Simulation summary

| Crystal | Symmetry | Theory | Remark | Result |
|---|---|---|---|---|
| ReAlSi | C2 | r²SCAN+rVV10 | - | unit cell volume (30 atoms) 401.4 Å³; volume per atom 13.38 Å³ |
| Zn2SSe | P3m1 | OFR2 | - | unit cell volume 83.46 Å³; number of atoms in the cell 4; volume per atom 20.86 Å³ |
| Tl2LiAlH6 | Fm-3m | r²SCAN | - | unit cell volume 488.7 Å³; number of formula units Z 4 |
| Ni2In | Fd-3m | MACE-MPA-0 (machine-learned potential) | - | unit cell volume 338.4 Å³; number of atoms in the cell 24; volume per atom 14.10 Å³ |
| Li3NiF6 | C2/m | r²SCAN+U | - | unit cell volume (40 atoms) 373.2 Å³ |
| In2Ga2N3As | Pm | LDA | - | unit cell volume (Z = 1) 124.1 Å³; volume per atom 15.51 Å³ |
| Ga3AlAs2P2 | Cmm2 | r²SCAN | - | unit cell volume 344.3 Å³; number of atoms in the cell 16; volume per atom 21.52 Å³ |
| Os2Si | Cmcm | r²SCAN | - | unit cell volume 160.6 Å³; number of atoms in the cell 12 |
| NiSe4 | P1 | r²SCAN+rVV10 | - | unit cell volume (60 atoms) 1366 Å³ |
| TiMnAl | Amm2 | r²SCAN | - | unit cell volume (Z = 8) 364.1 Å³; volume per atom 15.17 Å³ |
| Ti2O3F | P4/mmm | r²SCAN | - | unit cell volume (Z = 1) 63.12 Å³ |
| Rb2NpBr4F2 | C2/m | r²SCAN+U | - | unit cell volume (18 atoms) 559.3 Å³; volume per atom 31.07 Å³ |
| CaZnSi2 | R-3m | LDA | - | unit cell volume (hexagonal axes, Z = 3) 220.3 Å³ |
| Cs4SrBi2 | P42/mcm | r²SCAN+rVV10 | - | unit cell volume 685.7 Å³; number of formula units Z 2 |
| NdCuSn3 | I4mm | GGA-PBEsol | not the ground state | unit cell volume 241.3 Å³; number of atoms in the cell 10 |
| KNaLiAs | R3m | r²SCAN | - | unit cell volume (hexagonal axes) 337.3 Å³; number of formula units Z 3; volume per atom 28.11 Å³ |
| LaCo | P21/m | BEEF-vdW | - | unit cell volume 91.01 Å³; number of formula units Z 2 |
| CrAu7Bi | C2/m | r²SCAN | - | unit cell volume 2796 Å³; number of formula units Z 16; volume per atom 19.42 Å³ |
| Eu3SnZnTe5 | R3m | MACE-MPA-0 (machine-learned potential) | - | unit cell volume (hexagonal axes, 30 atoms) 979.9 Å³ |
| LiOH | P4/nmm | MACE-MPA-0+D3(BJ) (machine-learned potential) | - | unit cell volume 53.23 Å³; number of formula units Z 2; volume per atom 8.872 Å³ |
| Cd2P3Cl | C2/c | r²SCAN | - | unit cell volume (24 atoms) 542.9 Å³ |
| La6Mg23Si | Fm-3m | r²SCAN | - | unit cell volume 3154 Å³; number of formula units Z 4 |
| SiSn | Cm | GGA-PBEsol | - | unit cell volume 698.0 Å³; number of formula units Z 12 |
| VCrC | P3m1 | HSE | doubtful: the cells may be in different spin or electronic states, so their differences needn't come from the stated change | unit cell volume (3 atoms) 29.65 Å³; volume per atom 9.883 Å³ |